{"compound": "orthorhombic chromium(II) iodide", "method": "r2SCAN+U+rVV10", "Cr 3d electron count per atom (filled states)": 4.7, "occupied Cr 3d band centre relative to the VBM [eV]": -1.81, "I 5p electron count per atom (filled states)": 5.4, "occupied I 5p band centre relative to the VBM [eV]": -2.67}
{"compound": "SnAuPr", "space_group": "P63/mmc", "method": "r²SCAN", "Pr 5d electron count per atom (filled states)": 2.1, "occupied Pr 5d band center relative to the Fermi level [eV]": -2.55, "Au 5d electron count per atom (filled states)": 9.6, "occupied Au 5d band center relative to the Fermi level [eV]": -5.13, "Sn 5s electron count per atom (filled states)": 1.4, "occupied Sn 5s band center relative to the Fermi level [eV]": -7.90}